Computed values

r²SCAN+U gives tetragonal MoMgSr₂O₆ a total magnetic moment per formula unit of 0.00 μB.
DFT (r2SCAN) gives LuPS [#11] a total magnetic moment per formula unit of 0.00 μB.
r²SCAN+U predicts that K2U3O10 [I4/mmm] has a total magnetic moment per formula unit of 0.00 μB.
DFT (r2SCAN) predicts that CsK2P [Fm-3m] has a total magnetic moment per formula unit of 0.00 μB.
DFT (r2SCAN) predicts that Cd₂CoC₁₀N₄O₈H₁₄Cl₄ [#2] (remark: another spin order may be lower) has a total magnetic moment per formula unit of 3.00 μB.
DFT (PBEsol) predicts that LiCaFeAs2 [P21/c] has a total magnetic moment per formula unit of 0.00 μB.
DFT (r2SCAN) predicts that SnTi₉Si₂C₆ [#164] has a total magnetic moment per formula unit of 0.00 μB.
r²SCAN+rVV10 gives VSbO₄ [#141] a total magnetic moment per formula unit of 0.00 μB.
DFT (r2SCAN) predicts that RhCaO₃ [#11] has a total magnetic moment per formula unit of 1.0 μB.
DFT (r2SCAN) predicts that PtSr₂H₆ [#139] has a total magnetic moment per formula unit of 0.00 μB.
DFT (PBE) predicts that NiPbF₆ [#148] has a total magnetic moment per formula unit of 0.00 μB.
HSE06+D3 predicts that NbNaSe₂ [#194] has a total magnetic moment per formula unit of 0.00 μB.